HSE06 hybrid DFT gives the F$\bar{4}$3m gallium arsenide (110)/P$\bar{4}$m2 AlInP$_2$(112) [zincblende (110)] heterojunction, coincidence cell 2 (remark: not checked against measurements) a band offset VBM(GaAs) − VBM(AlInP$_2$) of 0.63 eV and a band offset CBM(GaAs) − CBM(AlInP$_2$) of -0.22 eV. As measured, the interface of GaAs with In0.5Al0.5P has a valence band offset of 0.62 eV (GaAs's edge is the higher) and a conduction band offset of 0.31 eV (In0.5Al0.5P's edge is the higher). r2SCAN+rVV10 with HSE06 band edges predicts that a Fm$\bar{3}$m Co$_2$FeAl(100)/Fm$\bar{3}$m sodium chloride (100) stack (remark: this method failed a lab check: a barrier's change between two metals on one substrate) has an n-type barrier height of 1.88 eV and a p-type barrier height of 4.81 eV. perturbation theory (r2SCAN) predicts that MgZnSi$_2$As$_4$ (space group I$\bar{4}$, no. 82) has an electronic dielectric constant supplied to AMSET of 9.9. r2SCAN+rVV10 gives RbYGeO$_4$ (space group Pnma, no. 62) a mass density of 4.09 g/cm³, a signed distance to the hull of all other phases (positive above) of 77 meV atom⁻¹ and a cohesive energy per atom of 5.53 eV atom⁻¹. r2SCAN meta-GGA gives Bi2CuPtO6 (space group P21/c) a volume scaling exponent of the magnetic moment of 0.32 and an inverse volume compressibility of 56.2 GPa. the study of a defect (r2SCAN, against HSE06's band edges, with one trapped carrier's self-interaction removed) gives Hf$_{V}$ in Ca$_7$V$_3$N$_9$ (space group P2$_1$/m, no. 11) a mid-gap defect formation energy in the most favourable chemical-potential limit of -0.29 eV. r2SCAN meta-GGA predicts that Ti2CoNiPt2Zn2 (space group P-4m2) has a mean atoms-in-molecules (AIM) charge on Ti of 1.53 e, a mean atoms-in-molecules (AIM) charge on Co of -0.19 e, a mean atoms-in-molecules (AIM) charge on Ni of -0.37 e, a mean atoms-in-molecules (AIM) charge on Pt of -1.55 e and a mean atoms-in-molecules (AIM) charge on Zn of 0.30 e. r2SCAN meta-GGA gives Ta2O5 (space group P2/m) a ΔE$_f$ of -3.06 eV atom⁻¹. In experiments on Ta2O5 (phase not stated), the formation enthalpy is -2090 kJ/mol (298 K).